{"formula": "FrBi2S4", "sg": "P-1, triclinic", "xc": "r2SCAN+rVV10", "electrons per atom (filled shells, Bi 6s)": 1.9, "band centre from the valence band top (filled shells, Bi 6s) [eV]": -10.25, "electrons per atom (filled shells, Bi 6p)": 2.3, "electrons per atom (filled shells, S 3p)": 4.7, "band centre from the valence band top (filled shells, S 3p) [eV]": -2.21}
{"formula": "C8N2F4", "sg": "P212121", "xc": "r2SCAN+rVV10 shifted to the HSE06 gap", "refractive index at 589 nm (along a)": 1.96, "refractive index at 589 nm (along b)": 1.82, "refractive index at 589 nm (along c)": 1.76}
{"formula": "CeAgI4", "sg": "P2/m", "xc": "r2SCAN+rVV10", "site moments (Ce) [μB]": 1.01}
{"formula": "C24H27N3O8SZn", "sg": "P1, triclinic", "xc": "r2SCAN + SOC", "valence spin splitting [meV]": 1, "conduction spin splitting [meV]": 0.00}